First-principles data

Crystal; Space group; Functional; Result
Cs₂NpSe₄; I4/mmm; r2SCAN+rVV10; "Np-projected spin moment magnitude from a calculation with spin-orbit coupling 1.95 Bohr magnetons; Se-projected spin moment magnitude from a calculation with spin-orbit coupling 0.20 Bohr magnetons; total spin mag. moment incl. SO coupling 0.97 μB per formula unit"
CsCuPuS₃; Cmcm; r2SCAN+rVV10; "Pu-projected spin moment magnitude from a calculation with spin-orbit coupling 3.89 Bohr magnetons; total spin mag. moment incl. SO coupling 3.86 μB per formula unit"